According to GGA-PBEsol, MgNaAgSnS4 (I-4) has a calculated electronic band gap of 1.3 eV.